First-principles data

GGA-PBEsol gives the (110) face of Sc2CoGa [Fm-3m] (thickness t = 4.5 Å) (remark: not the ground state) an average nearest-neighbor distance of 2.440 Å, a distance between the top and bottom atomic planes of the slab of 2.481 Å and a minimum interatomic distance of 2.360 Å.
r2SCAN meta-GGA predicts that Ni4SnSb [P4mm] (+3% shear strain between [001] and [110]) has an average nearest-neighbor distance of 2.517 Å, a shortest Ni–neighbor distance in the first coordination shell of 2.490 Å and a longest center-to-vertex distance in the Ni coordination polyhedron of 2.659 Å.
HSE06 hybrid DFT gives the (100) face of AgGaS2 [Pmn21] (thickness t = 7.8 Å) an average nearest-neighbor distance of 2.280 Å, a distance between the top and bottom atomic planes of the slab of 6.873 Å and a minimum interatomic distance of 2.145 Å.
r2SCAN meta-GGA predicts that the (001) face of Ca3Ga4Si2 [C2/m] (thickness t = 16.5 Å) has an average nearest-neighbor distance of 2.663 Å, a distance between the top and bottom atomic planes of the slab of 14.67 Å and a minimum interatomic distance of 2.399 Å.
r2SCAN meta-GGA gives SnSiGe2 [P3m1] (+3% biaxial strain in the (0001) plane, other dimensions held) an average nearest-neighbor distance of 2.540 Å, a shortest Si–neighbor distance in the first coordination shell of 2.550 Å and a longest center-to-vertex distance in the Si coordination polyhedron of 2.633 Å.
HSE06+D3 predicts that Ga2SeS [Cm] ([100] axis strained by -3%, remaining dimensions unchanged) has an average nearest-neighbor distance of 2.372 Å, a shortest S–neighbor distance in the first coordination shell of 2.344 Å and a longest center-to-vertex distance in the S coordination polyhedron of 2.362 Å.